Ba2 Nb1 O6 Rh1 [Fm$\bar{3}$m, No. 225] by PBEsol -> lowest zone-centre optic mode frequency (negative when imaginary) 121.7 1/cm, direction-averaged CLTE at 300 K 7.459 ppm/°C, Gruneisen gamma at 300 K 1.590, Cp (300 K) 201.6 J/(mol K), S_298.15 216.3 J/(mol K)